Task: estimate the r2SCAN+rVV10 result for Sr3AlAs3 (Cmce).
Answer: unit cell volume (56 atoms) 1593 Å³

Q: What does r2SCAN+rVV10 give for monoclinic In15VSb8P8 (C2, No. 5)?
A: The volume of the conventional unit cell is 1877 Å³, the number of atoms in the cell is 64 and the volume per atom is 29.33 Å³.

Task: estimate the r²SCAN result for bcc rubidium.
Answer: unit cell volume 189.4 Å³ and number of atoms in the cell 2

Task: estimate the MACE-MPA-0 (machine-learned potential) result for monoclinic InAl2Cu3Ag6 (C2/m, No. 12).
Answer: unit cell volume (Z = 2) 389.4 Å³

Task: estimate the GFN1-xTB (tight binding) result for orthorhombic Al3InAs4 (Amm2, No. 38).
Answer: unit cell volume (16 atoms) 352.8 Å³ and volume per atom 22.05 Å³

Task: estimate the PET-OMAD-S (machine-learned potential) result for RbLaSeTe (R3m).
Answer: cell volume V (hexagonal axes) 434.8 Å³, number of formula units Z 3 and volume per atom 36.23 Å³

Task: estimate the r²SCAN result for orthorhombic Mo3Nb2Ta (Amm2, No. 38).
Answer: conventional cell volume 200.3 Å³ and number of formula units Z 2

Task: estimate the GGA-PBE result for orthorhombic NiTiSi4 (F222, No. 22).
Answer: unit-cell volume 321.6 Å³ and number of formula units Z 4

Task: estimate the r²SCAN result for tetragonal NiAu9Ta2 (P4/mmm, No. 123).
Answer: volume of the unit cell (12 atoms) 204.6 Å³

Q: What does Stillinger-Weber (force field) give for triclinic Zn3STe2 (P1, No. 1) (remark: doubtful: it relaxed to a cell whose proportions differ from the given one's by over 8%)?
A: The cell volume V is 289.6 Å³ and the number of atoms in the cell is 12.

Task: estimate the GGA-PBEsol result for RuNiAgAl2 (I4mm).
Answer: unit-cell volume (Z = 2) 134.3 Å³

Task: estimate the GGA-PBEsol result for tetragonal In2Cu2Co2TiZr (P-4m2, No. 115).
Answer: unit cell volume 117.6 Å³, number of formula units Z 1 and volume per atom 14.71 Å³

Q: What does r²SCAN give for monoclinic Sc5GeSe5 (C2/m, No. 12)?
A: The volume of the unit cell is 486.0 Å³, the number of formula units Z is 2 and the volume per atom is 22.09 Å³.

Q: What does GGA-PBEsol give for ZnHfSi2O7 (C2)?
A: The cell volume V is 252.9 Å³ and the number of atoms in the cell is 22.

Task: estimate the r²SCAN result for KTaO3 (Pm-3m).
Answer: cell volume 63.81 Å³, number of formula units Z 1 and volume per atom 12.76 Å³

Task: estimate the PET-MAD-S 1.6 (machine-learned potential) result for wurtzite GaSb (P63mc).
Answer: unit cell volume 115.7 Å³ and number of atoms in the cell 4

Q: What does r2SCAN+rVV10 give for zirconium tin carbide MAX phase?
A: The conventional cell volume is 143.4 Å³ and the number of formula units Z is 2.

Task: estimate the r2SCAN+rVV10 result for K3Sc3Zr2O10 (Cmcm).
Answer: volume of the unit cell 1105 Å³ and number of formula units Z 4

Task: estimate the SevenNet-l3i5 (machine-learned potential) result for tetragonal Hf2CO (I4_1/amd, No. 141).
Answer: volume of the unit cell 192.2 Å³ and number of formula units Z 4

Task: estimate the r²SCAN result for orthorhombic CuV2Ti2 (Fmmm, No. 69).
Answer: cell volume V (Z = 4) 286.9 Å³ and volume per atom 14.35 Å³

Q: What does GGA-PBEsol give for Sc2SeTe (P63/mmc)?
A: The cell volume (8 atoms) is 177.2 Å³.

Q: What does r2SCAN+rVV10 give for rhombohedral NiNd7Br12 (R-3, No. 148)?
A: The unit-cell volume (hexagonal axes) is 1964 Å³ and the number of atoms in the cell is 60.

Q: What does r²SCAN give for Ga2AlN3 (I-4m2)?
A: The cell volume V (Z = 2) is 133.0 Å³.

Q: What does AM05 give for calcite lutetium borate (R-3c, No. 167)?
A: The cell volume V (hexagonal axes) is 337.7 Å³, the number of formula units Z is 6 and the volume per atom is 11.26 Å³.

Task: estimate the r²SCAN result for NaRbK2OI2 (I4mm).
Answer: unit cell volume (14 atoms) 479.6 Å³

Task: estimate the HSEsol result for dolerophanite (copper oxysulfate).
Answer: conventional cell volume 375.4 Å³, number of formula units Z 4 and volume per atom 11.73 Å³

Q: What does PET-MAD-S 1.6+D3(BJ) (machine-learned potential) give for orthorhombic SnPbCs2ICl5 (Pmmm, No. 47)?
A: The unit cell volume (10 atoms) is 375.1 Å³.

Task: estimate the HSE result for Cs3NaS2 (P-4m2).
Answer: unit cell volume 244.8 Å³ and number of formula units Z 1

Q: What does r²SCAN give for Y2CuAuGe2 (P3m1)?
A: The conventional cell volume is 119.7 Å³ and the number of formula units Z is 1.

Q: What does r²SCAN give for hexagonal Pd2AcB (P6_222, No. 180)?
A: The conventional cell volume is 226.4 Å³ and the number of atoms in the cell is 12.

Q: What does r2SCAN+U give for Fe3O2(BO3) (P2/m)?
A: The unit cell volume is 180.4 Å³ and the number of atoms in the cell is 18.

Q: What does rev-vdW-DF2 give for PtGe2Te2I2Cl2 (P-3m1)?
A: The unit cell volume (Z = 1) is 263.5 Å³ and the volume per atom is 29.28 Å³.